First-principles data

Compound; Symmetry; Theory; Result
CaLaAg; #107; PBEsol; "unit cell volume 178.8 Å³; number of formula units Z 2"
perovskite-type Sc₃InB; -; PBEsol; "unit cell volume 99.77 Å³; number of formula units Z 1; volume per atom 19.95 Å³"
Sn₂VReS₈; #44; r2SCAN+D3(BJ); "unit cell volume 473.8 Å³; number of atoms in the cell 24"
Ga₂O₃; #164; HSE06; "unit-cell volume 56.30 Å³; number of formula units Z 1"
InC; #194; PW91; "volume of the conventional unit cell (Z = 2) 66.04 Å³; volume per atom 16.51 Å³"
La₁₂ZnSi₅; #71; r2SCAN; "volume of the conventional unit cell 1085 Å³; number of atoms in the cell 36"
VS3; P-1; HSE06+D3(BJ); unit cell volume (Z = 2) 133.2 Å³
BGa₃P₃Sb; #156; PBEsol; unit cell volume (Z = 1) 157.1 Å³